{"formula": "AgSb2TeS3", "sg": "#166", "xc": "r2SCAN+rVV10", "magnitude of e²qQ/h at the S site [MHz]": 1.88, "max. NQR freq. (S) [MHz]": 1.00}